Computed values

- hexagonal Ga$_{2}$S$_{3}$ (space group P6$_{1}$22): r²SCAN in-plane electron effective mass m*$_{ab}$ 0.29 m_0, m$_{e}$* along c 0.32 m_0
- monoclinic Sc$_{2}$S$_{3}$ (space group C2/m), uniaxial [010] strain of -2.25%: r²SCAN+D3(BJ)-ATM average electronic part of the relative permittivity 7.224, direction-averaged n(0) 2.688
- Hf3TiBi2P2 (space group P3m1), (11-20) surface, 5.6 Å film: r²SCAN electron work function 4.2 eV
- tetragonal Ti$_{2}$NiIr$_{2}$CuAl$_{2}$ (space group P-4m2): r²SCAN D(E$_{F}$) 0.40 per eV per atom
- orthorhombic CuPd$_{2}$S$_{4}$ (space group Cmmm): HSE06 calculated energy gap 0.0 eV
- orthorhombic SrCaMgSbAs (space group Cmc2$_{1}$): r²SCAN and r²SCAN+rVV10 highest polar LO phonon frequency 305 cm^-1
- Rh2SnSb (space group P21/m): r²SCAN ⟨V$_{Bader}$⟩(Rh) 18.4 Å3, ⟨V$_{Bader}$⟩(Sn) 18.4 Å3, ⟨V$_{Bader}$⟩(Sb) 19.1 Å3
- tetragonal Al$_{2}$SiTe (space group I-42d): r²SCAN+rVV10 average self-force constant of Al 133 N/m, average self-force constant of Si 182 N/m, average self-force constant of Te 114 N/m
- tetragonal VNiRhZn (space group P4mm): r²SCAN with spin–orbit coupling orbital moment per V atom (M ∥ c) 0.003 μB, orbital moment per Rh atom (M ∥ c) -0.010 μB, m$_{orb}$(Ni) for M ∥ a 0.031 μB
- orthorhombic Y$_{2}$PdCuGa$_{4}$ (space group Amm2): r²SCAN a-axis resistivity at 300 K 42 μΩ-cm, ρ (I ∥ b) at 300 K 26 μΩ-cm, ρ (I ∥ c) at 300 K 26 μΩ-cm
- tetragonal CaPd$_{4}$Ge$_{2}$ (space group P4$_{2}$/mnm): r²SCAN volume 17 Å3/atom
- orthorhombic BiAs$_{3}$ (space group Pmm2): r²SCAN+rVV10 reflectivity at 450 nm 68 %, reflectivity at 550 nm 65 %, reflectivity at 633 nm 64 %, reflectivity at 650 nm 64 %
- monoclinic Fe(AsF$_{3}$)$_{2}$(AsF$_{6}$)$_{2}$ (space group P2$_{1}$/c): HSE06 optical dielectric constant 2.11, index of refraction (n) 1.45, optical anisotropy Δn 0.006, sub-bandgap reflectance 0.034, electronic polarizability 20.2 Å³ per formula unit
- Au5Si (space group P-62m): SOGGA11 mean density of states in a window of roughly ±0.2 eV centred on E$_{F}$ 0.328 states/eV per atom
- cubic Ni$_{3}$FeSe$_{4}$ (space group P-43m), (110) face: r²SCAN electron work function 5.2 eV
- monoclinic SrPb$_{2}$GeTe$_{4}$ (space group P2/m): r²SCAN+rVV10 distance between the nearest germanium and tellurium atoms 3.10 angstrom, distance between the nearest lead and tellurium atoms 3.19 angstrom, distance between the nearest strontium and tellurium atoms 3.23 angstrom
- cubic Ba$_{3}$PCl$_{3}$ (space group Pm-3m): GGA-PBEsol (remark: doubtful) average electronic part of the relative permittivity 5.171, direction-averaged n(0) 2.274
- BaCuSi3 (space group I4mm): r²SCAN K$_{0}$ 71 GPa
- tetragonal FeRh$_{2}$Pt$_{6}$ (space group P4$_{2}$/mnm): r²SCAN Fermi-level DOS including spin-orbit effects 0.85 per eV per atom, cohesive energy including spin-orbit coupling 5.26 eV/atom
- MnFeN2 (space group P-4m2), (101) surface: r²SCAN surface energy 1.3 J/m^2
- tetragonal Zr$_{4}$PdAl (space group I422): r²SCAN bare conduction-electron plasma energy E$_{p}$ 2.46 eV, smallest eigenvalue of the unscreened plasma frequency tensor 2.03 eV, position of the lowest plasmon resonance 16.00 eV, plasmonic figure of merit −ε′/ε″ at 633 nm 0.33, solar-weighted absorptance of an optically thick sample 36 %, visible light transmission (VLT) through a 10 nm film 25 %
- MnRhTe (space group F-43m): r²SCAN volume 19 Å3/atom
- Li2BaSiSe4 (space group I-42m): r²SCAN+rVV10 average phonon frequency of the Li atoms 274 cm^-1, average phonon frequency of the Ba atoms 88 cm^-1, average phonon frequency of the Si atoms 373 cm^-1, average phonon frequency of the Se atoms 134 cm^-1
- Fd-3m MgAl2O4(100) on P-4m2 Ga2AsP(001) [zincblende (100)], fit 4: r²SCAN+rVV10 minimum interfacial distance 1.90 angstrom